Computed values

Compound  Space group  Theory  Result
Mn-Cu-Al compound Mn2Cu2Al3  Cmmm, No. 65  DFT (r2SCAN)  electric field gradient Vzz at Mn 5.62 ×10²¹ V/m²; (Vxx − Vyy)/Vzz at the Mn site 0.06; magnitude of CQ(Mn) 44.8 MHz; highest nuclear quadrupole resonance frequency of manganese 13.4 MHz; electric field gradient Vzz at Cu 2.45 ×10²¹ V/m²; (Vxx − Vyy)/Vzz at the Cu site 0.12
Ti3CrC2As2  P3m1, No. 156  DFT (r2SCAN)  electric field gradient Vzz at Cr 1.06 ×10²¹ V/m²; (Vxx − Vyy)/Vzz at the Cr site 0.93; magnitude of CQ(Cr) 3.86 MHz; highest nuclear quadrupole resonance frequency of chromium 2.19 MHz
YVNi2Sn2  Pmn21  DFT (r2SCAN)  electric field gradient Vzz at Y -2.24 ×10²¹ V/m²; (Vxx − Vyy)/Vzz at the Y site 0.66; electric field gradient Vzz at V -2.00 ×10²¹ V/m²; (Vxx − Vyy)/Vzz at the V site 0.64; magnitude of CQ(V) 2.52 MHz; highest nuclear quadrupole resonance frequency of vanadium 0.516 MHz
rubidium manganese chromium oxide RbMnCr2O8  P-1, No. 2  r²SCAN+U  electric field gradient Vzz at Rb -5.06 ×10²¹ V/m²; (Vxx − Vyy)/Vzz at the Rb site 0.32; magnitude of CQ(Rb) 16.3 MHz; highest nuclear quadrupole resonance frequency of rubidium 8.31 MHz; electric field gradient Vzz at Mn -2.83 ×10²¹ V/m²; (Vxx − Vyy)/Vzz at the Mn site 0.11
HZO  P4/nbm, No. 125  DFT (r2SCAN)  electric field gradient Vzz at Hf 6.07 ×10²¹ V/m²; (Vxx − Vyy)/Vzz at the Hf site 0.00; magnitude of CQ(Hf) 495 MHz; highest nuclear quadrupole resonance frequency of hafnium 106 MHz; electric field gradient Vzz at Zr -7.07 ×10²¹ V/m²; (Vxx − Vyy)/Vzz at the Zr site 0.00
calcium yttrium copper selenide CaYCuSe3  P2_1/m, No. 11  DFT (r2SCAN)  electric field gradient Vzz at Cu 1.23 ×10²¹ V/m²; (Vxx − Vyy)/Vzz at the Cu site 0.36; magnitude of CQ(Cu) 6.54 MHz; highest nuclear quadrupole resonance frequency of copper 3.34 MHz
La3ZnGa2  P-3m1  DFT (r2SCAN)  electric field gradient Vzz at Zn 0.24 ×10²¹ V/m²; (Vxx − Vyy)/Vzz at the Zn site 0.00; magnitude of CQ(Zn) 0.713 MHz; highest nuclear quadrupole resonance frequency of zinc 0.214 MHz
HfCoBN  P4/nmm  DFT (r2SCAN)  electric field gradient Vzz at N -1.01 ×10²¹ V/m²; (Vxx − Vyy)/Vzz at the N site 0.00; magnitude of CQ(N) 0.498 MHz; highest nuclear quadrupole resonance frequency of nitrogen 0.374 MHz
Sr2Cu2Zn15  R-3m  DFT (r2SCAN)  electric field gradient Vzz at Sr -0.28 ×10²¹ V/m²; (Vxx − Vyy)/Vzz at the Sr site 0.00; magnitude of CQ(Sr) 2.05 MHz; highest nuclear quadrupole resonance frequency of strontium 0.341 MHz; electric field gradient Vzz at Cu -0.34 ×10²¹ V/m²; (Vxx − Vyy)/Vzz at the Cu site 0.00
KMoO2(PO4)  Fddd, No. 70  DFT (r2SCAN)  electric field gradient Vzz at K -1.87 ×10²¹ V/m²; (Vxx − Vyy)/Vzz at the K site 0.01; magnitude of CQ(K) 2.73 MHz; highest nuclear quadrupole resonance frequency of potassium 1.37 MHz; electric field gradient Vzz at Mo -6.93 ×10²¹ V/m²; (Vxx − Vyy)/Vzz at the Mo site 0.94
Ba3Pt4Ga2  C2/m  DFT (r2SCAN)  electric field gradient Vzz at Ga 6.86 ×10²¹ V/m²; (Vxx − Vyy)/Vzz at the Ga site 0.11; magnitude of CQ(Ga) 28.4 MHz; highest nuclear quadrupole resonance frequency of gallium 14.2 MHz
C6H9ClN2O2  C2/c  r²SCAN+rVV10  electric field gradient Vzz at Cl 2.30 ×10²¹ V/m²; (Vxx − Vyy)/Vzz at the Cl site 0.97; magnitude of CQ(Cl) 4.55 MHz; highest nuclear quadrupole resonance frequency of chlorine 2.61 MHz
SrRu2GeP  I4mm, No. 107  DFT (r2SCAN)  electric field gradient Vzz at Sr -6.46 ×10²¹ V/m²; (Vxx − Vyy)/Vzz at the Sr site 0.00; magnitude of CQ(Sr) 47.7 MHz; highest nuclear quadrupole resonance frequency of strontium 7.95 MHz; electric field gradient Vzz at Ru 5.13 ×10²¹ V/m²; (Vxx − Vyy)/Vzz at the Ru site 0.21
Co2V2O5(SeO3)2  P2_1/m, No. 11  r²SCAN+U  electric field gradient Vzz at Co 9.23 ×10²¹ V/m²; (Vxx − Vyy)/Vzz at the Co site 0.61; magnitude of CQ(Co) 93.7 MHz; highest nuclear quadrupole resonance frequency of cobalt 19.3 MHz; electric field gradient Vzz at V 3.75 ×10²¹ V/m²; (Vxx − Vyy)/Vzz at the V site 0.99
Hf-Pd-In compound Hf4Pd2In5  P2/m, No. 10  DFT (r2SCAN)  electric field gradient Vzz at Pd -7.94 ×10²¹ V/m²; (Vxx − Vyy)/Vzz at the Pd site 0.79; magnitude of CQ(Pd) 127 MHz; highest nuclear quadrupole resonance frequency of palladium 34.7 MHz
Sr2CeYCu2RuO10  I4mm, No. 107  r²SCAN+U  electric field gradient Vzz at Y -0.58 ×10²¹ V/m²; (Vxx − Vyy)/Vzz at the Y site 0.00; electric field gradient Vzz at Ru -12.1 ×10²¹ V/m²; (Vxx − Vyy)/Vzz at the Ru site 0.00; magnitude of CQ(Ru) 134 MHz; highest nuclear quadrupole resonance frequency of ruthenium 40.3 MHz